Calculated properties

SevenNet-l3i5 (machine-learned potential) gives ordered ZnS0.25Te0.75 (space group Pmm2, #25) a volume of the unit cell (8 atoms) of 216.5 Å³.
PBEsol predicts that MgCoO2 (space group P3m1) (remark: not the ground state) has a volume of the unit cell (Z = 1) of 46.13 Å³.
PBEsol gives UZrN2 (space group R-3m) a volume of the unit cell (hexagonal axes) of 153.0 Å³ and a number of formula units Z of 3.
r2SCAN predicts that copper zinc tin sulphide (space group Pm, #6) has a volume of the unit cell (8 atoms) of 154.6 Å³.
r2SCAN predicts that ScIr7 (space group Fm-3m, #225) has a volume of the unit cell of 464.6 Å³ and a number of atoms in the cell of 32.
PET-OMAD-S (machine-learned potential) gives In2SnS5 (space group P1, #1) a volume of the unit cell of 230.9 Å³ and a number of atoms in the cell of 8.
HSE06 gives Ba2AuIn3 (space group Cm, #8) a volume of the unit cell of 375.4 Å³ and a number of atoms in the cell of 12.
MACE-MPA-0 (machine-learned potential) gives AlInSb2 (space group P-4m2) a volume of the unit cell of 131.3 Å³ and a number of formula units Z of 1.
PET-OMat-S (machine-learned potential) predicts that CaTaNbRu3 (space group I4/mmm, #139) has a volume of the unit cell of 419.7 Å³ and a number of atoms in the cell of 24.
rigid-ion Morse (force field) gives Sr2SnTiO6 (space group P4/mmm, #123) a volume of the unit cell of 127.8 Å³ and a number of atoms in the cell of 10.
PBE gives Pt7NiGe4Si4 (space group Pm, #6) a volume of the unit cell (16 atoms) of 252.4 Å³.
SevenNet-0 (machine-learned potential) gives ThSbS (space group P4/nmm, #129) a volume of the unit cell of 154.0 Å³ and a number of atoms in the cell of 6.
EAM (force field) gives PtNi2Cu3 (space group P-6m2, #187) a volume of the unit cell of 71.51 Å³ and a number of formula units Z of 1.
optPBE-vdW gives lithium azide (space group C2/m, #12) a volume of the unit cell (Z = 2) of 88.19 Å³ and a volume per atom of 11.02 Å³.
r2SCAN predicts that Rb2NaRhI5Br (space group Cm, #8) has a volume of the unit cell of 811.9 Å³ and a number of atoms in the cell of 20.
r2SCAN gives BC (space group Fm-3m) a volume of the unit cell of 46.40 Å³ and a number of formula units Z of 4.
PET-OMat-S (machine-learned potential) predicts that Ga5P3As2 (space group R3m, #160) has a volume of the unit cell (hexagonal axes) of 659.9 Å³, a number of formula units Z of 3 and a volume per atom of 22.00 Å³.
r2SCAN+U gives Cu3Cd2O5 (space group Cmmm) a volume of the unit cell of 231.0 Å³ and a number of formula units Z of 2.
r2SCAN+rVV10 predicts that CuAu-ordered In0.5Ga0.5Sb has a volume of the unit cell (4 atoms) of 126.2 Å³.
PET-OMat-S (machine-learned potential) predicts that Ti7Ru (space group I4/mmm, #139) has a volume of the unit cell (16 atoms) of 263.3 Å³.
r2SCAN+D3(BJ)-ATM predicts that SbGaSe2Te (space group R3m, #160) has a volume of the unit cell (hexagonal axes) of 391.1 Å³ and a number of formula units Z of 3.
LDA predicts that BaBi2ZrO6 (space group R-3) has a volume of the unit cell (hexagonal axes) of 499.3 Å³ and a number of atoms in the cell of 30.
MACE-MPA-0 (machine-learned potential) predicts that La2ZnZrO6 (space group Fm-3m, #225) has a volume of the unit cell (40 atoms) of 544.6 Å³.
r2SCAN predicts that KAu2F7 (space group C2/c, #15) has a volume of the unit cell of 675.6 Å³ and a number of formula units Z of 4.
B3PW91 predicts that ordered Mg0.25Hg0.75Te (space group P3m1, #156) has a volume of the unit cell (8 atoms) of 282.7 Å³.
HSE06 gives Mg2V4CN (space group P-3m1, #164) a volume of the unit cell (8 atoms) of 101.8 Å³ and a volume per atom of 12.72 Å³.
r2SCAN gives Y2Au4Ga3Ge (space group P-4m2, #115) a volume of the unit cell (Z = 1) of 196.9 Å³ and a volume per atom of 19.69 Å³.
PET-OMAD-S+D3(BJ) (machine-learned potential) predicts that ordered Sc0.4In0.2Al0.4N (space group Cm, #8) has a volume of the unit cell (20 atoms) of 202.2 Å³.
r2SCAN gives Na8La10N2S17 (space group Cm, #8) a volume of the unit cell (Z = 2) of 1847 Å³.
PBEsol predicts that Ti2Co3Al (space group Cmmm, #65) has a volume of the unit cell of 147.5 Å³ and a number of atoms in the cell of 12.
r2SCAN predicts that Ba2Au3AlGe4 (space group P-4m2, #115) has a volume of the unit cell (10 atoms) of 225.6 Å³.
r2SCAN+U+rVV10 gives MnClF2 (space group I4/mcm) a volume of the unit cell of 268.5 Å³ and a number of formula units Z of 4.